compound	system	functional	remark	result
Te impurity on a mixed (Ge,Si) site at the interface between CoSi2(001) and Si0.5Ge0.5(001)	1.62×10¹⁴ cm⁻²	HSE06 hybrid DFT	the contact is strongly strained; a lone dopant may differ; an idealized interface; the same calculation in r2SCAN failed its lab check	segregation energy (from the interior of Si0.5Ge0.5) -1.19 eV; segregation energy (from the interior of CoSi2) -0.63 eV
Al_Si at the ZrSi2(010)/Si(001) interface	0.42×10¹⁴ cm⁻²	r2SCAN meta-GGA	the contact is strongly strained; an idealized interface; this method failed its lab check	segregation energy (from the interior of Si) -1.11 eV; segregation energy (from the interior of ZrSi2) -0.03 eV